First-principles data

1. Mg4Rh2CuAu (space group R-3m): r²SCAN ΔE_hull 36 meV/atom, cohesion energy 3.56 eV/atom, N(EF) 0.43 per eV per atom, Sommerfeld parameter γ from the bare DOS at EF 8.00 mJ/(mol K²), theoretical density 7.63 g/cc, DFT+SOC formation energy -0.437 eV/atom
2. InIr₄Sr₂Ge₃ (space group P4̄m2): r²SCAN ΔE_hull 52 meV/atom, cohesion energy 5.21 eV/atom, N(EF) 0.40 per eV per atom, Sommerfeld parameter γ from the bare DOS at EF 9.5 mJ/(mol K²), theoretical density 10.88 g/cc, DFT+SOC formation energy -0.574 eV/atom
3. rock-salt AgCl (space group Fm-3m): r²SCAN phonon entropy Sph(50 K) 21.0 J/(mol K), phonon entropy Sph(100 K) 45.4 J/(mol K), phonon entropy Sph(200 K) 76.6 J/(mol K), phonon entropy Sph(298 K) 95.8 J/(mol K), phonon entropy Sph(600 K) 130.2 J/(mol K), phonon entropy Sph(1000 K) 155.6 J/(mol K); vs observed: standard entropy = 96.2 J/(mol K) (chlorargyrite, 298.15 K)
4. Rh₃Fe (space group I4/mmm): r²SCAN ΔE_hull 23 meV/atom, N(EF) 0.85 per eV per atom, Sommerfeld parameter γ from the bare DOS at EF 8.00 mJ/(mol K²), theoretical density 11.21 g/cc
5. HfO₂-La₂O₃-TiO₂ glass (17.7 mol% TiO₂ and 10.5 mol% La₂O₃, balance HfO₂): r2SCAN+rVV10 (remark: a learned potential made the glass) S_vib(300 K) 2.51 k_B per atom, zero-point vibrational energy (ZPVE) 65.9 meV/atom
6. TiNb3Mo4 (space group Pmmm): r²SCAN ΔE_hull 27 meV/atom, cohesion energy 5.91 eV/atom, N(EF) 0.88 per eV per atom, Sommerfeld parameter γ from the bare DOS at EF 16.64 mJ/(mol K²), theoretical density 8.98 g/cc
7. AuPd₂Zr (space group I4/mmm), at 5 GPa: PBEsol+DMFT γ 3.088 mJ/(mol K²)
8. YRhPd2B (space group P4/mmm): r²SCAN ΔE_hull 96 meV/atom, cohesion energy 5.51 eV/atom, N(EF) 0.67 per eV per atom, Sommerfeld parameter γ from the bare DOS at EF 7.95 mJ/(mol K²), theoretical density 9.01 g/cc